Calculated properties

La2ScZnO in P4/mmm by r2SCAN meta-GGA => net magnetization 0.086 T, P(E_F) 11 %
As1 Bi1 S3 in No. 14 by r2SCAN+rVV10 => ρ 5.21 g/cm³, cohesive energy E_c 3.28 eV/atom